HSE gives selenium-site phosphorus (site 1 of 3) in CdHgSeTe [P3m1, trigonal] (1 in 9) a calculated maximum bandgap in the neighbourhood of the Fermi energy of 0.280 eV and a calculated HOMO-LUMO gap of 0.000 eV. r²SCAN+rVV10 predicts that C10H10N2O3 [P21] has a VB1–VB2 splitting of 0.00 eV. HSE12 predicts that MoSeTe [R3m, rhombohedral] has a calculated energy band gap of 1.30 eV. r²SCAN predicts that Mg3SeS2 [Immm, orthorhombic] has an elastic stiffness C44 of 55.3 GPa, an elastic stiffness C55 of 49.0 GPa and an elastic stiffness C66 of 55.7 GPa. r²SCAN gives Pd3SbAs [C2/m, monoclinic] a density of states at the Fermi level with spin-orbit coupling of 0.33 per eV per atom. r²SCAN predicts that Cu2NiMn3O8 [P4332] has a bulk elastic modulus of 180 GPa. HSE gives NaLi2MoO4 [I-4, tetragonal] a calculated energy band gap of 2.28 eV. r²SCAN gives Bi6VO12 [R-3] (remark: has imaginary modes; without LO-TO splitting) a highest optical phonon frequency at Γ of 695 cm⁻¹. HSE gives a statistically disordered mixed crystal of ZrTe0.75Se2.25 [P2_1/m, monoclinic] a band gap from the valence band maximum to the conduction band edge near k = (0.5, 0, −0.4) of 0.67 eV, a band gap from the valence band maximum to the conduction band edge near k = (0.49, 0.31, −0.32) of 0.77 eV, a gap from the valence-band maximum to the conduction-band edge at zone-boundary k = (0.5, 0.5, 0) of 0.88 eV, a gap from the valence-band maximum to the conduction-band edge at zone-boundary k = (0, 0, 0.5) of 0.92 eV and a band gap from the valence band maximum to the conduction band edge near k = (0.11, 0, −0.3) of 1.00 eV. r²SCAN+rVV10 predicts that Ga substituting for Ge (site 3 of 7) in Ge7C [Pm] (1 in 28) (remark: doubtful: it includes the strain energy of another functional's geometry) has a ΔE_sub of -0.10 eV. r²SCAN gives EuSi2 (europium disilicide) [I4_1/amd, tetragonal] (remark: metallic, and in good metals electrons carry most of the heat) a carrier thermal conductivity LσT at 300 K calculated with PBEsol of 20 W/mK, a bulk/shear modulus ratio of 1.34, a longitudinal wave speed c_L of 4.88 km/s, a transverse sound velocity of 2.99 km/s, a Debye-averaged speed of sound of 3.30 km/s, a Debye temperature θ_D of 357 K and a minimal lattice thermal conductivity (k_min) of 0.80 W/mK. r²SCAN+rVV10 predicts that C13H14O3S2 [P2_1, monoclinic] has a first-neighbor distance r(C–H) of 1.08 Å, a NN C–C separation of 1.37 Å, a first-neighbor distance r(O–S) of 1.43 Å, a first-neighbor distance r(C–O) of 1.46 Å and a first-neighbor distance r(C–S) of 1.71 Å. r²SCAN gives Sc2TiPtN [P4/mmm, tetragonal] an average interband ε₂ between 800 and 2500 nm of 26. GGA-PBEsol predicts that lambda-manganese dioxide(001) (4.0 Å film) (remark: not the ground state) has a work function φ of 5.45 eV. As measured, MnO2 (β, P42/mnm) has a work function of 5.38 eV (pyrolytic, n-type, high vacuum after heat treatment). r²SCAN gives Zr4Cu2S [C2/m, monoclinic] an interband ε_2 at 0.5 eV of 72, an interband ε_2 at 0.75 eV of 45, an interband ε_2 at 1 eV of 38, an interband ε_2 at 1.25 eV of 27, an interband ε_2 at 1.5 eV of 23 and an interband ε_2 at 2 eV of 16. r²SCAN gives Sr2InGe [Amm2] an atomic volume of 32.5 Å³ per atom.